Computed values

Formula; Symmetry; System; Functional; Remark; Result
NbCo4Au; F-43m; -; r2SCAN; -; "smallest cobalt–cobalt separation d_min 2.38 angstrom; nearest-neighbour Co–Au distance 2.80 angstrom; nearest-neighbour Nb–Co distance 2.80 angstrom"
Sc2GeTe; R-3m; -; r2SCAN; -; "principal plasma energy ratio ħω_p,mid/ħω_p,max 1; α_sol (flat surface) 56 %; light transmittance τv of a layer of thickness 10 nm under daylight illumination 35 %; plasmonic quality factor −ε1/ε2 at 532 nm 0.00; reflectance at 532 nm 39 %; polarization contrast in reflectance at 532 nm 8 points"
CrW3V2; Cmmm; -; r2SCAN; -; "reflectance (λ = 450 nm) 56 %; reflectance (λ = 550 nm) 57 %; reflectance (λ = 633 nm) 55 %; reflectance (λ = 650 nm) 55 %"
(1 0 0) InSr5 surface; P2_1/c; -; RPBE; -; RPBE adsorption energy of N -0.80 eV
AuNCO; R-3; 4 GPa; PBEsol; -; "lowest Γ-point phonon frequency excluding acoustic modes (imaginary reported as negative) 19.80 cm-1; ⟨ε∞⟩ 5.199; n∞ (orientational average) 2.280; birefringence Δn (ne − no) 0.271"
Nb5Se4; I4/m; neutral Se vacancy, Se-rich; r2SCAN; -; defect formation enthalpy ΔHf 3.41 eV
BiAgFr2; Cmcm; -; r²SCAN+rVV10; -; "effective mass of holes in the a direction 1.4 m₀; hole effective mass along the c axis 2.2 m₀; effective mass of holes in the b direction 3.2 m₀"
Al12Mn; Im-3; Al vacancy hopping, path: the easiest; r²SCAN on a learned potential's paths; -; activation energy for migration 0.62 eV
PaRbCs2S4; P2/m; -; r²SCAN+rVV10; -; "centre of gravity of the occupied Pa 5f states with respect to the top of the valence band -0.96 eV; per-atom electron population of the occupied S(3p) states 4.8; centre of gravity of the occupied S 3p states with respect to the top of the valence band -1.37 eV"
a-HfO2 with a Pt3Hf overlayer; -; -; r²SCAN with HSE06 band edges; "a learned potential made the glass; doubtful"; barrier height ΦBp 3.359 eV
grumiplucite (Bi2HgS4); C2/m; -; HSE06 with spin–orbit coupling; -; "intrinsic conductivity per unit relaxation time (σ/τ) along the best-conducting principal axis at T = 900 K 0.0018 ×10¹⁸ per Ω m s; second-largest eigenvalue of the σ/τ tensor at zero doping and 900 K 0.0012 ×10¹⁸ per Ω m s; relaxation-time-normalized conductivity at 900 K (undoped, third-highest principal value) 0.00077 ×10¹⁸ per Ω m s"
Ti2MnO5; C2/c; T/K = 600; r²SCAN+U; -; "phonon frequency below which 50% of the heat is carried for a grain size of 100 nm 90 cm-1; phonon frequency below which 90% of the heat is carried for a grain size of 100 nm 348 cm-1"
Fm-3m Au(111) on C2/c Al2Ge2O7(11-1); -; -; r²SCAN+rVV10 with HSE06 band edges; this method failed a lab check: a barrier's change between two metals on one substrate; "barrier height ΦBn 1.72 eV; barrier height ΦBp 3.94 eV"
Ag3TaS4; P-43m; Ni on Ta's site, in the growth that favours it most; r²SCAN+rVV10 with HSE06 band edges; further charges may be stable; "ΔEf(q = +1) with the Fermi energy at the VBM 2.64 eV; ΔEf(q = 0) with the Fermi energy at the VBM 2.80 eV; ΔEf(q = -1) with the Fermi energy at the VBM 3.83 eV; ΔEf(q = -2) with the Fermi energy at the VBM 5.77 eV; ΔEf(q = -3) with the Fermi energy at the VBM 8.52 eV"
In2CuSe3S; P1; -; r²SCAN+rVV10; -; "bare plasma frequency ωpl 2.45 eV; root-mean-square Fermi velocity 2.84 ×10⁵ m/s; ρλ 24.5 ×10⁻¹⁶ Ω m²; plasma frequency along the direction where it is lowest 2.28 eV; ħω_p (max) 2.59 eV; ρλ along the most favorable axis 21.9 ×10⁻¹⁶ Ω m²"
CsEuB3H12; P2_12_12; -; r²SCAN+U; -; Curie–Weiss θ -0.39 K